Simulation summary

NdNiGe3 [#65] was studied in r²SCAN, where its C_abs/V of a small sphere in water (400–700 nm) equals 14 μm²/μm³ and its C_abs/V of a small sphere in water (700–1350 nm) equals 4.4 μm²/μm³.
Within r²SCAN, InGa6Sn2 [C2/m] is found to have a C_abs/V of a small sphere in water (400–700 nm) of 6.4 μm²/μm³ and a C_abs/V of a small sphere in water (700–1350 nm) of 1.8 μm²/μm³.
Y2PtCu [#26] was studied in r²SCAN, where its C_abs/V of a small sphere in water (400–700 nm) equals 23 μm²/μm³ and its C_abs/V of a small sphere in water (700–1350 nm) equals 5.5 μm²/μm³.
Within r²SCAN, La3IrPt2Zn3 [P-62m] is found to have a C_abs/V of a small sphere in water (400–700 nm) of 20 μm²/μm³ and a C_abs/V of a small sphere in water (700–1350 nm) of 5.0 μm²/μm³.
Within r²SCAN, Hf5TiC5 [#12] is found to have a C_abs/V of a small sphere in water (400–700 nm) of 16 μm²/μm³ and a C_abs/V of a small sphere in water (700–1350 nm) of 5.4 μm²/μm³.
Li2Fe3PtO8 [#166] was studied in r2SCAN+U, where its C_abs/V of a small sphere in water (400–700 nm) equals 5.3 μm²/μm³ and its C_abs/V of a small sphere in water (700–1350 nm) equals 4.1 μm²/μm³.
Within r²SCAN, Th2IrAs2 [#194] is found to have a C_abs/V of a small sphere in water (400–700 nm) of 11 μm²/μm³ and a C_abs/V of a small sphere in water (700–1350 nm) of 5.8 μm²/μm³.
MgPd3Al9 [#12] was studied in r²SCAN, where its C_abs/V of a small sphere in water (400–700 nm) equals 9.7 μm²/μm³ and its C_abs/V of a small sphere in water (700–1350 nm) equals 3.1 μm²/μm³.
Within r²SCAN, YNiIn [#189] is found to have a C_abs/V of a small sphere in water (400–700 nm) of 15 μm²/μm³ and a C_abs/V of a small sphere in water (700–1350 nm) of 6.4 μm²/μm³.
MgPt2RhO6 [#65] was studied in r²SCAN, where its C_abs/V of a small sphere in water (400–700 nm) equals 9.7 μm²/μm³ and its C_abs/V of a small sphere in water (700–1350 nm) equals 7.5 μm²/μm³.
Ca2Ni3IrGa4 [#115] was studied in r²SCAN, where its C_abs/V of a small sphere in water (400–700 nm) equals 23 μm²/μm³ and its C_abs/V of a small sphere in water (700–1350 nm) equals 4.4 μm²/μm³.
Ce3Tl [#221] was studied in r²SCAN, where its C_abs/V of a small sphere in water (400–700 nm) equals 17 μm²/μm³ and its C_abs/V of a small sphere in water (700–1350 nm) equals 3.8 μm²/μm³.
Hf6Si2P [P-62m] was studied in r²SCAN, where its C_abs/V of a small sphere in water (400–700 nm) equals 16 μm²/μm³ and its C_abs/V of a small sphere in water (700–1350 nm) equals 3.6 μm²/μm³.
Within r²SCAN, Sr2Mg5Ga3 [#115] is found to have a C_abs/V of a small sphere in water (400–700 nm) of 14 μm²/μm³ and a C_abs/V of a small sphere in water (700–1350 nm) of 6.2 μm²/μm³.
Fe4Rh [#87] was studied in r²SCAN, where its C_abs/V of a small sphere in water (400–700 nm) equals 14 μm²/μm³ and its C_abs/V of a small sphere in water (700–1350 nm) equals 5.0 μm²/μm³.
Within r²SCAN, Ca2Pd3PtSn4 [#115] is found to have a C_abs/V of a small sphere in water (400–700 nm) of 35 μm²/μm³ and a C_abs/V of a small sphere in water (700–1350 nm) of 4.0 μm²/μm³.